r2SCAN meta-GGA predicts that SnV2 in Cmcm (using the V2Al cell parameters) (remark: doubtful: two programs disagree under PBEsol) has an extinction coefficient at 589 nm of 3.045.
evGW0@r2SCAN gives ordered W0.75Mo0.25O3 in I4mm (ε_[100] = -2.4%, uniaxial) (remark: doubtful) an extinction coefficient at 589 nm of 0.033.